DFT results

We ran DFT-r2SCAN on Au2Pt2La7 (Imm2) and found that its mean net atomic charge of La from Bader analysis is 1.13 e, its mean net atomic charge of Pt from Bader analysis is -2.04 e and its mean net atomic charge of Au from Bader analysis is -1.93 e.

We ran DFT-r2SCAN on NbO2 (I41/amd) and found that its interband contribution to ε2 at 3 eV is 1.9 and its interband contribution to ε2 at 5 eV is 4.2.

When EuK4P2S8 (Ibam) is calculated with DFT-HSE06, the calculated minimum vertical gap between the valence and conduction bands is 2.65 eV.

When OsRb4N3 (P-1) is calculated with r2SCAN+rVV10, the spin-orbit-corrected cohesive energy E_coh is 3.42 eV atom⁻¹.

We ran DFT-HSE06 on Fe2CuGeC2O4F12 (P-1) and found that its calculated minimum vertical gap between the valence and conduction bands is 4.39 eV.

When CdAg2GeSSe3 (Cm) is calculated with DFT-PBEsol, the V/N is 24.8 Å³ per atom.

We ran r2SCAN+rVV10 on RhKTe2 (P-3m1) and found that its effective hole mass parallel to the ab plane is 1.3 m_e and its hole effective mass along the c axis is 3.8 m_e.

We ran DFT-HSE06 on Pt2PdSe6 (P-31m) and found that its bandgap calculated with spin–orbit coupling (SOC) is 0.00 eV.